{"formula": "cubic Ho₃Os₄Ge₁₃", "sg": "Pm3̄n", "xc": "r2SCAN", "volume of the unit cell [Å³]": 730.0, "number of atoms in the cell": 40}
{"formula": "Lu3O", "sg": "P63/mcm", "xc": "HSE12s+SOC", "volume of the unit cell [Å³]": 177.3, "number of atoms in the cell": 8, "volume per atom [Å³]": 22.16}
{"formula": "half-Heusler ErPdBi", "xc": "PBE0", "volume of the unit cell [Å³]": 291.0, "number of atoms in the cell": 12}
{"formula": "monoclinic CuZnInSe₃", "sg": "Cm", "xc": "HISS", "volume of the unit cell (Z = 2) [Å³]": 287.1}
{"formula": "cubic ZnMo₂O₄", "sg": "Fd3̄m", "xc": "r2SCAN+U", "volume of the unit cell [Å³]": 673.1, "number of atoms in the cell": 56, "volume per atom [Å³]": 12.02}
{"formula": "In7GaSe8", "sg": "R3m", "xc": "PET-MAD-S 1.6+D3(BJ) (machine-learned potential)", "volume of the unit cell (hexagonal axes) [Å³]": 1374, "number of formula units Z": 3}
{"formula": "orthorhombic NiCuC₄N₄", "sg": "Cmcm", "xc": "PET-OMat-S+D3(BJ) (machine-learned potential)", "volume of the unit cell [Å³]": 592.6, "number of formula units Z": 4}
{"formula": "AlAs", "xc": "GFN1-xTB (tight binding)", "volume of the unit cell [Å³]": 173.7, "number of formula units Z": 4}
{"formula": "trigonal CdHfMoO₆", "sg": "P312", "xc": "vdW-DF-C09", "volume of the unit cell (9 atoms) [Å³]": 113.0, "volume per atom [Å³]": 12.56}
{"formula": "monoclinic Mg₂ZnBeTe₄", "sg": "Pc", "xc": "r2SCAN+rVV10", "volume of the unit cell [Å³]": 465.9, "number of atoms in the cell": 16}
{"formula": "β-AgI", "sg": "P63mc", "xc": "B3LYP", "volume of the unit cell (Z = 2) [Å³]": 155.1}
{"formula": "FeCoPd2AsP", "sg": "I212121", "xc": "MACE-MPA-0 (machine-learned potential)", "volume of the unit cell [Å³]": 319.5, "number of atoms in the cell": 24}
{"formula": "alpha-Ga₄GeO₈", "xc": "r2SCAN", "volume of the unit cell [Å³]": 282.1, "number of atoms in the cell": 26, "volume per atom [Å³]": 10.85}
{"formula": "rhombohedral Sc₂In₂N", "sg": "R3̄m", "xc": "r2SCAN+rVV10", "volume of the unit cell (hexagonal axes, 15 atoms) [Å³]": 281.7, "volume per atom [Å³]": 18.78}
{"formula": "hexagonal LiCaCu₂As₂", "sg": "P6₃/mmc", "xc": "PBE", "volume of the unit cell [Å³]": 206.3, "number of formula units Z": 2}
{"formula": "orthorhombic BaNiSnSb", "sg": "Cmcm", "xc": "HSE06", "volume of the unit cell [Å³]": 416.2, "number of formula units Z": 4, "volume per atom [Å³]": 26.01}